Simulation summary

Within r²SCAN, the (102) surface plane of AgBSe$_{2}$ in I-42d (Se termination above Ag$_{2}$B$_{2}$Se$_{2}$) is found to have an empty surface states below conduction bottom of 0.71 eV and a tensile surface stress averaged over directions of 0.6 N/m. The (10-11) surface plane of La$_{5}$O$_{13}$Si$_{3}$ in P6$_{3}$/m (half a layer of O termination above La, O, half a layer of O and LaSiO) was studied in r²SCAN, where its empty surface states below conduction bottom equals 0.20 eV and its tensile surface stress averaged over directions equals 1.0 N/m.